First-principles data

ScBiSe2Cl2 [Cm]; HSE06+D3(BJ); unit cell volume 634.8 Å³; number of atoms in the cell 24
ordered Hg0.5Zn0.5S [P63mc]; PET-MAD-S 1.6 (machine-learned potential); unit cell volume 181.4 Å³; number of atoms in the cell 8
Mg4Se3Te [P3m1]; PET-MAD-S 1.6 (machine-learned potential); unit cell volume 224.8 Å³; number of formula units Z 1
K2PdH2 [I4/mmm]; r2SCAN; unit cell volume (10 atoms) 206.5 Å³
Ti-Ir compound Ti2Ir [I4/mmm]; HISS+SOC; unit cell volume 89.78 Å³; number of atoms in the cell 6
Sr-Eu-Mg-Bi compound SrEuMg2Bi4 [Cmcm]; MACE-MPA-0 (machine-learned potential); unit cell volume 1020 Å³; number of formula units Z 4; volume per atom 31.87 Å³
Na7NbSiSe8 [P21]; r2SCAN; unit cell volume 889.4 Å³; number of formula units Z 2; volume per atom 26.16 Å³
CoPdAgIn [Pmmm]; rMS-RPBEl; unit cell volume 64.27 Å³; number of atoms in the cell 4
NaTlBi2S4 [P2/m]; r2SCAN+rVV10; unit cell volume (8 atoms) 203.0 Å³; volume per atom 25.38 Å³
SiGe [Imm2]; LDA; unit cell volume (12 atoms) 250.7 Å³
KCu4Te2S [P4/mmm]; PBEsol; unit cell volume (Z = 1) 162.7 Å³; volume per atom 20.34 Å³
PaTaO5 [C2/c]; r2SCAN; unit cell volume 397.0 Å³; number of formula units Z 4
wurtzite HgS; r2SCAN; unit cell volume 105.4 Å³; number of atoms in the cell 4
Na-Pd compound NaPd2 [Fd-3m]; HISS; unit cell volume (Z = 8) 432.9 Å³
barium zinc fluoride (BaZnF4) [R-3m]; PBE+D3(BJ); unit cell volume (hexagonal axes) 277.5 Å³; number of atoms in the cell 18
beta-HCrO2 [Pmn21]; MACE-MPA-0 (machine-learned potential) (remark: not the ground state); unit cell volume 65.22 Å³; number of formula units Z 2
hcp Ag; LDA; unit cell volume 32.12 Å³; number of atoms in the cell 2
ordered Na0.25Rb0.75H [Fmm2]; PBE; unit cell volume (64 atoms) 1596 Å³; volume per atom 24.94 Å³
thallium cadmium mercury sulfide (Tl4CdHgS4) [P2/m]; PET-OMAD-S (machine-learned potential); unit cell volume 263.1 Å³; number of formula units Z 1
ordered Zr0.2Hf0.8N [I4/mmm]; LDA; unit cell volume 224.4 Å³; number of atoms in the cell 20
CdFe2SiP [I4mm]; r2SCAN+rVV10; unit cell volume (Z = 2) 134.2 Å³
manganese silicide (Mn2Si) [P63/mmc]; r2SCAN; unit cell volume 75.78 Å³; number of formula units Z 2; volume per atom 12.63 Å³
1T-CrS2; LDA; unit cell volume 46.00 Å³; number of atoms in the cell 3
Nb4ZnSiC2 [P-6m2]; PBEsol; unit cell volume 111.7 Å³; number of formula units Z 1